DFT results

CuCdF4 (I4/mcm) by Boltzmann equation in the hybrid HSE06 => relative coherence contribution to the lattice thermal conductivity at 300 K (BTE, HSE06) 18.62 %, HSE06 average phonon linewidth-to-frequency ratio at 300 K 5.4 %